Simulation summary

1. Cl₆Cs₂Pb (space group P3̄m1, #164): r2SCAN+rVV10 cell volume V (Z = 1) 276.4 Å³